DFT results

Within HSE06, TiSi2O6 in P6/mcc, No. 192 is found to have a cell volume V (Z = 6) of 860.8 Å³.